First-principles data

- orthorhombic SrMgF₄ (space group Cmc2₁, No. 36), hydrogen interstitial, in the growth limit that most favours this defect: r²SCAN with HSE06 band edges formation energy with Fermi level in mid gap 1.06 eV
- monoclinic LuBiO₃ (space group C2/c, No. 15), fluorine on the oxygen site, Wyckoff site 8f, x = 0.15, y = 0.04, z = 0.83, optimal growth conditions for forming this defect: r²SCAN with HSE06 band edges (remark: further charges may be stable) formation energy with Fermi level in mid gap -0.09 eV
- monoclinic HgZn₂Se₃ (space group Cc, No. 9), lanthanum on the mercury site, in the growth limit that most favours this defect: r²SCAN+rVV10 with HSE06 band edges formation energy with Fermi level in mid gap 1.62 eV
- trigonal SrZn₂Sb₂ (space group P3̄m1, No. 164), hydrogen interstitial, in the growth limit that most favours this defect: r²SCAN+rVV10 with HSE06 band edges formation energy with Fermi level in mid gap 1.24 eV
- monoclinic Cd₂Sn₂AsP₃ (space group C2, No. 5), vanadium on the tin site, in the growth limit that most favours this defect: r²SCAN+rVV10 with HSE06 band edges formation energy with Fermi level in mid gap 1.54 eV
- CdZn4S5 (space group P3m1), Cd vacancy, site 1a at 0 0 0.21, in the growth that favours it most: r²SCAN with HSE06 band edges (remark: further charges may be stable) formation energy with Fermi level in mid gap 0.64 eV
- rhombohedral Ca₂Pt₃O₈ (space group R3̄m, No. 166), lithium on the calcium site, in equilibrium with the host's decomposition products: r²SCAN with HSE06 band edges (remark: further charges may be stable) formation energy with Fermi level in mid gap 0.75 eV
- rhombohedral LaAlO₃, oxygen vacancy, in the growth limit that most favours this defect: r²SCAN with HSE06 band edges (remark: further charges may be stable) formation energy with Fermi level in mid gap -1.04 eV